Sc-Ru-Rh compound Sc4RuRh3 (space group I4/mmm, #139) / r2SCAN meta-GGA / interband ε2 at 3 eV: 8.4 / interband ε2 at 5 eV: 14
Mg2In5Bi5 (space group C2/m) / r²SCAN+rVV10 / interband ε2 at 3 eV: 13 / interband ε2 at 5 eV: 4.2
La-Sc-Ag compound La2ScAg2 (space group P4/mbm, #127) / r2SCAN meta-GGA / interband ε2 at 3 eV: 9.5 / interband ε2 at 5 eV: 3.6
Sr-Ag-Zn compound Sr4Ag3Zn (space group Pmm2, #25) / r2SCAN meta-GGA / interband ε2 at 0.5 eV: 71 / interband ε2 at 0.75 eV: 45 / interband ε2 at 1 eV: 27 / interband ε2 at 1.25 eV: 20 / interband ε2 at 1.5 eV: 12 / interband ε2 at 2 eV: 9.2
Ti4AgGaC2 (titanium silver gallium carbide) (space group P6_3/mmc, #194) / r2SCAN meta-GGA / interband ε2 at 3 eV: 11 / interband ε2 at 5 eV: 11
MnNi4Ir (space group Cmmm) / r2SCAN meta-GGA / interband ε2 at 0.5 eV: 97 / interband ε2 at 0.75 eV: 78 / interband ε2 at 1 eV: 59 / interband ε2 at 1.25 eV: 45 / interband ε2 at 1.5 eV: 36 / interband ε2 at 2 eV: 29
Mg3PdAl3Si2 (magnesium palladium aluminum silicide) (space group P-62m, #189) / r2SCAN meta-GGA / interband ε2 at 0.5 eV: 8.2 / interband ε2 at 0.75 eV: 17 / interband ε2 at 1 eV: 13 / interband ε2 at 1.25 eV: 27 / interband ε2 at 1.5 eV: 33 / interband ε2 at 2 eV: 34
TiNb2B2 (titanium niobium boride) (space group P4/mbm, #127) / r2SCAN meta-GGA / interband ε2 at 0.5 eV: 63 / interband ε2 at 0.75 eV: 39 / interband ε2 at 1 eV: 27 / interband ε2 at 1.25 eV: 21 / interband ε2 at 1.5 eV: 18 / interband ε2 at 2 eV: 26
Ta-W-Al compound TaWAl2 (space group Pm, #6) / r2SCAN meta-GGA / interband ε2 at 0.5 eV: 19 / interband ε2 at 0.75 eV: 29 / interband ε2 at 1 eV: 25 / interband ε2 at 1.25 eV: 27 / interband ε2 at 1.5 eV: 28 / interband ε2 at 2 eV: 24
Ta-Cr-Ir compound TaCrIr2 (space group I4/mmm, #139) / r2SCAN meta-GGA / interband ε2 at 0.5 eV: 51 / interband ε2 at 0.75 eV: 52 / interband ε2 at 1 eV: 48 / interband ε2 at 1.25 eV: 35 / interband ε2 at 1.5 eV: 30 / interband ε2 at 2 eV: 26
Pd-Au-Zn compound Pd5AuZn4 (space group P4/mmm, #123) / r2SCAN meta-GGA / interband ε2 at 3 eV: 9.2 / interband ε2 at 5 eV: 6.2
La-Ni-Cu-Ga compound LaNiCuGa (space group R3m, #160) / r2SCAN meta-GGA / interband ε2 at 0.5 eV: 72 / interband ε2 at 0.75 eV: 41 / interband ε2 at 1 eV: 29 / interband ε2 at 1.25 eV: 23 / interband ε2 at 1.5 eV: 21 / interband ε2 at 2 eV: 14
Sr2Ca2Ni3C5 (strontium calcium nickel carbide) (space group C2/m, #12) / r2SCAN meta-GGA / interband ε2 at 3 eV: 7.0 / interband ε2 at 5 eV: 3.6
La6AlSe5 (lanthanum aluminum selenide) (space group C2/m, #12) / r²SCAN+rVV10 / interband ε2 at 0.5 eV: 20 / interband ε2 at 0.75 eV: 13 / interband ε2 at 1 eV: 15 / interband ε2 at 1.25 eV: 12 / interband ε2 at 1.5 eV: 7.9 / interband ε2 at 2 eV: 5.5
HfNbN2 (hafnium niobium nitride) (space group Pbcm, #57) / r2SCAN meta-GGA / interband ε2 at 3 eV: 11 / interband ε2 at 5 eV: 8.5
ordered SrGa1.5Al0.5 (space group Fmmm, #69) / r2SCAN meta-GGA / interband ε2 at 0.5 eV: 17 / interband ε2 at 0.75 eV: 20 / interband ε2 at 1 eV: 16 / interband ε2 at 1.25 eV: 11 / interband ε2 at 1.5 eV: 19 / interband ε2 at 2 eV: 12
BaMgZn2Al (space group I4mm) / r2SCAN meta-GGA / interband ε2 at 0.5 eV: 51 / interband ε2 at 0.75 eV: 40 / interband ε2 at 1 eV: 35 / interband ε2 at 1.25 eV: 33 / interband ε2 at 1.5 eV: 22 / interband ε2 at 2 eV: 16
AgTi3S6 (silver titanium sulfide) (space group P-31c, #163) / r2SCAN meta-GGA / interband ε2 at 3 eV: 4.8 / interband ε2 at 5 eV: 8.5
Ba-Pd-Zn-Ga compound BaPdZn2Ga (space group P4/mmm, #123) / r2SCAN meta-GGA / interband ε2 at 0.5 eV: 8.8 / interband ε2 at 0.75 eV: 12 / interband ε2 at 1 eV: 16 / interband ε2 at 1.25 eV: 15 / interband ε2 at 1.5 eV: 17 / interband ε2 at 2 eV: 23
Ca-Cu-Ga compound CaCu3Ga2 (space group Cmcm, #63) / r2SCAN meta-GGA / interband ε2 at 3 eV: 11 / interband ε2 at 5 eV: 5.6
Ca4Ag3Si (calcium silver silicide) (space group R-3m, #166) / r2SCAN meta-GGA / interband ε2 at 3 eV: 8.3 / interband ε2 at 5 eV: 4.7
Mg-Pt-Au compound Mg5PtAu6 (space group Immm, #71) / r2SCAN meta-GGA / interband ε2 at 0.5 eV: 106 / interband ε2 at 0.75 eV: 65 / interband ε2 at 1 eV: 50 / interband ε2 at 1.25 eV: 29 / interband ε2 at 1.5 eV: 20 / interband ε2 at 2 eV: 14
ScRh4Zn3 (space group R-3m) / r2SCAN meta-GGA / interband ε2 at 0.5 eV: 59 / interband ε2 at 0.75 eV: 27 / interband ε2 at 1 eV: 18 / interband ε2 at 1.25 eV: 19 / interband ε2 at 1.5 eV: 17 / interband ε2 at 2 eV: 17
Ba2CoPtN (barium cobalt platinum nitride) (space group P4/mmm, #123) / r2SCAN meta-GGA / interband ε2 at 3 eV: 11 / interband ε2 at 5 eV: 4.5
Ba2Mg3Cd (space group P63/mmc) / r2SCAN meta-GGA / interband ε2 at 0.5 eV: 54 / interband ε2 at 0.75 eV: 50 / interband ε2 at 1 eV: 45 / interband ε2 at 1.25 eV: 27 / interband ε2 at 1.5 eV: 27 / interband ε2 at 2 eV: 12
La-Sc-Au-Al compound LaSc2Au4Al (space group R-3m, #166) / r2SCAN meta-GGA / interband ε2 at 3 eV: 8.4 / interband ε2 at 5 eV: 7.2
Mg-Ni-Sn compound Mg2NiSn (space group P6_3/mmc, #194) / r2SCAN meta-GGA / interband ε2 at 3 eV: 15 / interband ε2 at 5 eV: 6.9
La2Ga2Se (lanthanum gallium selenide) (space group R-3m, #166) / r²SCAN+rVV10 / interband ε2 at 3 eV: 9.9 / interband ε2 at 5 eV: 10
AgMg5S6 (silver magnesium sulfide) (space group C2/m, #12) / r2SCAN meta-GGA / interband ε2 at 3 eV: 0.19 / interband ε2 at 5 eV: 1.8
Ca-Au-Sn compound Ca6Au5Sn (space group Immm, #71) / r2SCAN meta-GGA / interband ε2 at 0.5 eV: 46 / interband ε2 at 0.75 eV: 39 / interband ε2 at 1 eV: 37 / interband ε2 at 1.25 eV: 26 / interband ε2 at 1.5 eV: 11 / interband ε2 at 2 eV: 5.0
Ba-Pt-Ga-Sn compound Ba2Pt4GaSn3 (space group P-4m2, #115) / r2SCAN meta-GGA / interband ε2 at 0.5 eV: 68 / interband ε2 at 0.75 eV: 52 / interband ε2 at 1 eV: 37 / interband ε2 at 1.25 eV: 25 / interband ε2 at 1.5 eV: 20 / interband ε2 at 2 eV: 15
Zr-Zn-Ga compound Zr6Zn5Ga (space group Immm, #71) / r2SCAN meta-GGA / interband ε2 at 0.5 eV: 25 / interband ε2 at 0.75 eV: 30 / interband ε2 at 1 eV: 26 / interband ε2 at 1.25 eV: 23 / interband ε2 at 1.5 eV: 23 / interband ε2 at 2 eV: 29